{"compound": "cubic CaVO3", "method": "GGA-PBE", "conventional cell volume [Å³]": 54.70, "number of atoms in the cell": 5, "volume per atom [Å³]": 10.94}
{"compound": "Sc2InSbO6", "space_group": "R3", "method": "WC", "conventional cell volume (hexagonal axes) [Å³]": 380.8, "number of formula units Z": 3}